DFT results

Compound	Space group	System	Theory	Remark	Result
CuHfKSe$_2$Te	#63	neutral copper-site vacancy, in the copper-rich limit	r2SCAN+rVV10	-	energy of formation 0.07 eV
PbSn$_3$Te$_4$	#221	under an applied pressure of 6 GPa	GGA-PBEsol	-	calculated band-gap energy 0.00 eV
Cu$_3$GeLa	#63	-	r2SCAN meta-GGA	-	avg. Bader charge (La) 1.56 e; avg. Bader charge (Cu) -0.29 e; avg. Bader charge (Ge) -0.70 e
Li4Ca(BO3)2	Pnnm	B vacancy	r2SCAN with HSE06 band edges	-	zero-phonon line for hole capture in charge state -2 3.50 eV; d$_{FC}$ (hole capture, initial charge state -2) 2.41 eV; mean phonon energy of the q → q + 1 hole-capture transition with q = -2 22 meV; lower-bound estimate of the Huang–Rhys parameter S for hole trapping in charge state -2 109.0; classical nonradiative hole-trapping barrier (defect charge -2 before capture) 0.12 eV; E$_{em}$ (radiative h⁺ capture, initial charge -2) 1.09 eV
orthorhombic Si$_2$N$_2$O(110)/HfO$_2$(010) [Pbca] heterointerface	-	-	r2SCAN+rVV10 with HSE06 band edges	-	valence band offset (film relative to the substrate) 0.95 eV; conduction band offset (film relative to the substrate) 1.59 eV
AuLaO	#129	-	MACE-MPA-0+D3(BJ) (machine-learned potential)	without LO-TO splitting	highest Γ-point phonon frequency 459 cm⁻¹
amorphous SiO$_2$-B$_2$O$_3$-Al$_2$O$_3$-GeO$_2$ (18.7 mol% B$_2$O$_3$, 10.3 mol% Al$_2$O$_3$ and 10.3 mol% GeO$_2$, balance SiO$_2$)	-	-	r2SCAN+rVV10	a learned potential made the glass	density 2.31 g cm⁻³
Cs2IrCl6	Fm-3m	(110) surface, ending in 2 Cl over Cs2IrCl2, from the bulk band edges	HSE06 hybrid DFT	-	surface ionization potential (IP) 7.14 eV